First-principles data

[SevenNet-0 (machine-learned potential)] BaSrRu2O6 in Imm2: volume of the conventional unit cell (20 atoms) = 261.0 Å³
[r2SCAN meta-GGA] CuO in Cmce, #64: unit-cell volume (16 atoms) = 164.5 Å³
[r²SCAN+rVV10] Y6C2N in C2/m, #12: conventional cell volume (18 atoms) = 398.5 Å³
[r2SCAN meta-GGA] CaMg2CdTe3Se in Cmcm, #63: conventional cell volume = 866.8 Å³, number of formula units Z = 4
[r2SCAN meta-GGA] IrPdAl2 in Fm-3m, #225: volume of the unit cell = 221.8 Å³, number of atoms in the cell = 16, volume per atom = 13.86 Å³
[r2SCAN meta-GGA] Mg2SbS in R-3m, #166: volume of the conventional unit cell (hexagonal axes, 12 atoms) = 254.6 Å³
[rigid-ion Morse (force field)] BaLi2O2 in I41/amd: unit-cell volume = 325.3 Å³, number of formula units Z = 4
[r2SCAN meta-GGA] Ti3Te2O12 in P312: unit-cell volume (17 atoms) = 194.3 Å³
[HSE06 hybrid DFT] MgAlGaSnAs4 in I-4: cell volume V (16 atoms) = 400.3 Å³, volume per atom = 25.02 Å³
[DFT (PBEsol)] La2FeAlO6 in Fm-3m, #225 (remark: doubtful: the run may have ended in a false, metastable or unconverged electronic or spin state): conventional cell volume (Z = 4) = 452.2 Å³
[r²SCAN-L] Mg2Zn2S3Se in Pm, #6: unit-cell volume = 174.1 Å³, number of atoms in the cell = 8, volume per atom = 21.76 Å³
[DFT (PBEsol)] Ga2AlPAs2 in P3m1, #156: conventional cell volume (Z = 1) = 131.2 Å³